{"compound": "Sc7SiS5", "space_group": "Cmcm", "method": "r2SCAN", "volume of the unit cell (Z = 4) [Å³]": 960.4}
{"compound": "RbNa2GeF8", "space_group": "P2/m", "method": "r2SCAN", "volume of the conventional unit cell (12 atoms) [Å³]": 181.2, "volume per atom [Å³]": 15.10}
{"compound": "EuBi2O4Cl", "space_group": "P4/mmm", "method": "r2SCAN+rVV10", "conventional cell volume (Z = 1) [Å³]": 134.2}
{"compound": "BaNiSi", "space_group": "P4/nmm", "method": "r2SCAN+rVV10", "unit cell volume (Z = 2) [Å³]": 159.1}
{"compound": "Cs2MgGe3Se8", "space_group": "P212121", "method": "r2SCAN+rVV10", "unit cell volume (56 atoms) [Å³]": 1723}
{"compound": "Mn3Fe6Co4Ni2", "space_group": "P-1", "method": "MEAM (force field)", "volume of the conventional unit cell [Å³]": 174.4, "number of formula units Z": 1}
{"compound": "ScAu3Al2", "space_group": "P4/mmm", "method": "LDA", "cell volume [Å³]": 98.95, "number of atoms in the cell": 6}
{"compound": "MnCuGe", "space_group": "P63mc", "method": "r2SCAN", "volume of the unit cell [Å³]": 88.20, "number of atoms in the cell": 6}
{"compound": "Mo2SeTe3", "space_group": "P21/m", "method": "r2SCAN+D3(BJ)", "unit-cell volume [Å³]": 296.2, "number of formula units Z": 2}
{"compound": "Ni5SbO8", "space_group": "Immm", "method": "r2SCAN+U", "unit cell volume [Å³]": 297.9, "number of atoms in the cell": 28}
{"compound": "Cd2Hg2SeTe3", "space_group": "P3m1", "method": "HSE06", "unit cell volume [Å³]": 271.0, "number of formula units Z": 1, "volume per atom [Å³]": 33.88}
{"compound": "B3 MgSe", "method": "PBE", "cell volume V [Å³]": 221.1, "number of formula units Z": 4}
{"compound": "SnAlS2F", "space_group": "P4/mmm", "method": "PBEsol", "unit cell volume [Å³]": 83.62, "number of atoms in the cell": 5}
{"compound": "Cs4Au2AsSb", "space_group": "Amm2", "method": "PET-OMat-S (machine-learned potential)", "cell volume V [Å³]": 662.4, "number of formula units Z": 2}
{"compound": "TlPb2YTe4", "space_group": "P2/m", "method": "r2SCAN+rVV10", "volume of the unit cell (Z = 1) [Å³]": 269.8, "volume per atom [Å³]": 33.72}
{"compound": "VTaO4", "space_group": "Cmmm", "method": "PBEsol", "unit cell volume (12 atoms) [Å³]": 130.8}
{"compound": "CsRbCl2", "space_group": "P4/mmm", "method": "PBE", "cell volume [Å³]": 138.4, "number of formula units Z": 1, "volume per atom [Å³]": 34.60}
{"compound": "Cr3SbO6", "space_group": "P2/c", "method": "r2SCAN+U", "cell volume V [Å³]": 456.8, "number of atoms in the cell": 40}
{"compound": "MgIn2O4", "space_group": "Cmce", "method": "r2SCAN", "volume of the unit cell [Å³]": 342.5, "number of atoms in the cell": 28}
{"compound": "alpha-cristobalite GaPO4", "method": "PET-OMAD-S (machine-learned potential)", "unit cell volume [Å³]": 341.8, "number of formula units Z": 4}
{"compound": "chalcopyrite ZnSnAs2", "method": "AM05", "conventional cell volume [Å³]": 402.7, "number of atoms in the cell": 16}
{"compound": "Yb2Pb", "space_group": "P63/mmc", "method": "r2SCAN", "unit cell volume (6 atoms) [Å³]": 174.5}
{"compound": "GaAl3As4", "space_group": "P-3m1", "method": "SevenNet-l3i5 (machine-learned potential)", "cell volume [Å³]": 151.8, "number of formula units Z": 1}
{"compound": "ThOCl2", "space_group": "R3m", "method": "r2SCAN+rVV10", "volume of the unit cell (hexagonal axes, 12 atoms) [Å³]": 272.3}
{"compound": "Y3Sb2Te", "space_group": "P-3m1", "method": "SevenNet-0 (machine-learned potential)", "unit cell volume [Å³]": 179.9, "number of atoms in the cell": 6}
{"compound": "B3 BeTe", "method": "PBE", "cell volume [Å³]": 182.7, "number of formula units Z": 4}
{"compound": "ZnMoO4", "space_group": "P2/c", "method": "r2SCAN", "volume of the unit cell (12 atoms) [Å³]": 130.7, "volume per atom [Å³]": 10.90}
{"compound": "CsPrHgSe3", "space_group": "Cmcm", "method": "r2SCAN", "unit cell volume [Å³]": 808.8, "number of formula units Z": 4, "volume per atom [Å³]": 33.70}
{"compound": "Sm", "space_group": "P63/mmc", "method": "PET-OMat-S (machine-learned potential)", "unit cell volume [Å³]": 68.53, "number of atoms in the cell": 2}
{"compound": "Cs3Rb5MnO6", "space_group": "Cc", "method": "PBE+U", "unit cell volume [Å³]": 1628, "number of atoms in the cell": 60}
{"compound": "Ba3BiSnO4", "space_group": "P-1", "method": "r2SCAN", "unit-cell volume (18 atoms) [Å³]": 490.5}
{"compound": "ScCu3S3", "space_group": "R-3", "method": "PBEsol", "unit-cell volume (hexagonal axes) [Å³]": 659.8, "number of atoms in the cell": 42}